When monoclinic Ta₄P₄TeSe₃ in C2 is calculated with r²SCAN, the unit cell volume is 435.5 Å³, the number of atoms in the cell is 24 and the volume per atom is 18.15 Å³.

When tetragonal Zn₂AgMg in I-4m2 is calculated with SOGGA11, the unit cell volume (Z = 2) is 141.0 Å³.

We ran r²SCAN on Gd3Mg3AuTl2 in P-62m and found that its unit cell volume (9 atoms) is 224.2 Å³.

When MgIr2Ge in P4/mmm is calculated with r²SCAN, the unit cell volume (Z = 1) is 56.48 Å³.

When rhombohedral MnNaCl₃ in R-3 is calculated with HSE, the unit cell volume (hexagonal axes, Z = 6) is 713.1 Å³.

When Ca2CuZn2Sb3 in P63mc is calculated with HSE, the unit cell volume (16 atoms) is 405.1 Å³.

When rhombohedral Ca₂CN₂O in R-3m is calculated with r²SCAN, the unit cell volume (hexagonal axes, 18 atoms) is 253.1 Å³.

When NbRu3 in P63/mmc is calculated with GGA-PBEsol, the unit cell volume (8 atoms) is 114.3 Å³.

We ran r²SCAN on tetragonal NiTiZr₂ in P4mm and found that its unit cell volume (Z = 1) is 72.29 Å³.

We ran r²SCAN on orthorhombic AlIn₂Pt₃Zr₃ in Amm2 and found that its unit cell volume is 342.2 Å³, its number of atoms in the cell is 18 and its volume per atom is 19.01 Å³.

We ran HSE on hexagonal PdVSi in P6₃/mmc and found that its unit cell volume is 85.11 Å³ and its number of formula units Z is 2.

We ran DFT-LDA on tetragonal Ag in I4/mmm and found that its unit cell volume (2 atoms) is 32.25 Å³ and its volume per atom is 16.12 Å³.

When hexagonal Ir₂Ru₂B in P6₃/mmc is calculated with r²SCAN, the unit cell volume is 124.2 Å³ and the number of atoms in the cell is 10.

When triclinic C₈H₁₈O₁₂U in P-1 is calculated with r2SCAN+rVV10, the unit cell volume (39 atoms) is 359.2 Å³.

We ran PET-OMat-S (machine-learned potential) on cubic Y₃GaN₄ in P-43m and found that its unit cell volume is 132.9 Å³, its number of formula units Z is 1 and its volume per atom is 16.62 Å³.

We ran HSE on double perovskite MgLa₂GeO₆ and found that its unit cell volume (hexagonal axes, 30 atoms) is 350.4 Å³.